First-principles data

crystal  space group  theory  result
trigonal CoPd3In2Se6 (cobalt palladium indium selenide)  P-3m1  DFT (r2SCAN)  unscreened free-electron (Drude) plasma energy 2.76 eV; minimum unscreened plasma energy over polarizations 2.62 eV; first (lowest) plasmon energy 17.20 eV; solar energy absorption of an opaque layer 47 %; visible light transmission (VLT) through a 10 nm film 27 %; spectral width of the hyperbolic regime 0.00 eV
cubic YbIr intermetallic  Pm-3m  DFT (r2SCAN)  unscreened free-electron (Drude) plasma energy 5.46 eV; first (lowest) plasmon energy 12.08 eV; LSPR quality factor −ε′/ε″ (λ = 633 nm) 0.69; solar energy absorption of an opaque layer 33 %; visible light transmission (VLT) through a 10 nm film 36 %; ⟨ε2^inter⟩ (800–2500 nm) 38
tetragonal La4Pd3Sb8 (lanthanum palladium antimonide)  P-4m2  r2SCAN+rVV10  unscreened free-electron (Drude) plasma energy 3.42 eV; minimum unscreened plasma energy over polarizations 1.07 eV; first (lowest) plasmon energy 13.82 eV; LSPR quality factor −ε′/ε″ (λ = 633 nm) 0.20; solar energy absorption of an opaque layer 43 %; visible light transmission (VLT) through a 10 nm film 42 %
tetragonal YPd2Al2 intermetallic  P4/nmm  DFT (r2SCAN)  unscreened free-electron (Drude) plasma energy 5.22 eV; minimum unscreened plasma energy over polarizations 4.18 eV; first (lowest) plasmon energy 13.89 eV; LSPR quality factor −ε′/ε″ (λ = 633 nm) 1.3; solar energy absorption of an opaque layer 30 %; visible light transmission (VLT) through a 10 nm film 47 %
tetragonal SrPdAuGe2 (strontium palladium gold germanide)  I-4m2  DFT (r2SCAN)  unscreened free-electron (Drude) plasma energy 5.38 eV; minimum unscreened plasma energy over polarizations 5.01 eV; first (lowest) plasmon energy 13.69 eV; LSPR quality factor −ε′/ε″ (λ = 633 nm) 0.09; solar energy absorption of an opaque layer 43 %; visible light transmission (VLT) through a 10 nm film 42 %
MgRh6Si4  P-6m2  DFT (r2SCAN)  unscreened free-electron (Drude) plasma energy 3.49 eV; minimum unscreened plasma energy over polarizations 3.33 eV; first (lowest) plasmon energy 19.08 eV; solar energy absorption of an opaque layer 48 %; visible light transmission (VLT) through a 10 nm film 26 %; spectral width of the hyperbolic regime 0.00 eV
trigonal Ca3Pt2Zn2As4 (calcium platinum zinc arsenide)  P-3m1  DFT (r2SCAN)  unscreened free-electron (Drude) plasma energy 3.71 eV; minimum unscreened plasma energy over polarizations 0.47 eV; first (lowest) plasmon energy 14.62 eV; solar energy absorption of an opaque layer 60 %; visible light transmission (VLT) through a 10 nm film 55 %; spectral width of the hyperbolic regime 0.44 eV
hexagonal YTh2B6C3  P6/mmm  DFT (r2SCAN)  unscreened free-electron (Drude) plasma energy 4.50 eV; first (lowest) plasmon energy 17.19 eV; solar energy absorption of an opaque layer 50 %; visible light transmission (VLT) through a 10 nm film 36 %; spectral width of the hyperbolic regime 0.00 eV; ⟨ε2^inter⟩ (800–2500 nm) 18
hexagonal ThRu3Si2 (thorium ruthenium silicide)  P6/mmm  DFT (r2SCAN)  unscreened free-electron (Drude) plasma energy 4.68 eV; minimum unscreened plasma energy over polarizations 2.59 eV; first (lowest) plasmon energy 17.42 eV; solar energy absorption of an opaque layer 41 %; visible light transmission (VLT) through a 10 nm film 24 %; spectral width of the hyperbolic regime 0.00 eV
Hf2GaSb3  P-4m2  DFT (r2SCAN)  unscreened free-electron (Drude) plasma energy 4.12 eV; minimum unscreened plasma energy over polarizations 2.13 eV; first (lowest) plasmon energy 17.14 eV; solar energy absorption of an opaque layer 50 %; visible light transmission (VLT) through a 10 nm film 28 %; spectral width of the hyperbolic regime 0.00 eV
tetragonal Fe2GeSi  P4/mmm  DFT (r2SCAN)  unscreened free-electron (Drude) plasma energy 3.80 eV; minimum unscreened plasma energy over polarizations 3.65 eV; first (lowest) plasmon energy 23.13 eV; solar energy absorption of an opaque layer 48 %; visible light transmission (VLT) through a 10 nm film 22 %; spectral width of the hyperbolic regime 0.00 eV
PtAu5Zn8  I-4  DFT (r2SCAN)  unscreened free-electron (Drude) plasma energy 5.94 eV; minimum unscreened plasma energy over polarizations 5.79 eV; first (lowest) plasmon energy 11.70 eV; LSPR quality factor −ε′/ε″ (λ = 633 nm) 1.5; solar energy absorption of an opaque layer 19 %; visible light transmission (VLT) through a 10 nm film 22 %
PdCu3Al4  P4/mmm  DFT (r2SCAN)  unscreened free-electron (Drude) plasma energy 5.77 eV; minimum unscreened plasma energy over polarizations 4.08 eV; first (lowest) plasmon energy 16.66 eV; LSPR quality factor −ε′/ε″ (λ = 633 nm) 0.40; solar energy absorption of an opaque layer 30 %; visible light transmission (VLT) through a 10 nm film 15 %
hexagonal Ti2Fe3Zn intermetallic  P63/mmc  DFT (r2SCAN)  unscreened free-electron (Drude) plasma energy 3.55 eV; minimum unscreened plasma energy over polarizations 3.16 eV; first (lowest) plasmon energy 15.03 eV; LSPR quality factor −ε′/ε″ (λ = 633 nm) 0.04; solar energy absorption of an opaque layer 39 %; visible light transmission (VLT) through a 10 nm film 18 %
orthorhombic Hf3S4 (hafnium sulfide)  Cmmm  DFT (r2SCAN)  unscreened free-electron (Drude) plasma energy 5.56 eV; minimum unscreened plasma energy over polarizations 5.06 eV; LSPR quality factor −ε′/ε″ (λ = 633 nm) 1.4; solar energy absorption of an opaque layer 34 %; visible light transmission (VLT) through a 10 nm film 56 %; ⟨ε2^inter⟩ (800–2500 nm) 19
hexagonal ZrCu3Zn2 intermetallic  P63/mmc  DFT (r2SCAN)  unscreened free-electron (Drude) plasma energy 4.15 eV; minimum unscreened plasma energy over polarizations 3.81 eV; first (lowest) plasmon energy 14.03 eV; LSPR quality factor −ε′/ε″ (λ = 633 nm) 0.52; solar energy absorption of an opaque layer 38 %; visible light transmission (VLT) through a 10 nm film 33 %